Simulation summary

[PBEsol+SOC] Ti2AgAl3 (R-3m): total spin moment = 0.83 μB/formula unit
[r2SCAN+rVV10] Ag2In2GeS6 (Cc): total spin moment = 0.00 μB/formula unit
[LDA] GdMgTl2 (Fm-3m): total spin moment = 0.00 μB/formula unit
[GGA-PBE] TiNbO4 (I-4m2): total spin moment = 0.57 μB/formula unit
[r2SCAN+U+rVV10] CuSeO3 (C2/m): total spin moment = 0.00 μB/formula unit
[r2SCAN+rVV10] cesium dysprosium sulfide CsDyS2 (P63/mmc) (remark: 4f moments left out): total spin moment = 0.00 μB/formula unit
[GGA-PBEsol] CaAu3Ni2 (P6/mmm): total spin moment = 0.29 μB/formula unit
[r²SCAN] W-Ni-Ir compound WNiIr2 (Cmcm): total spin moment = 0.8 μB/formula unit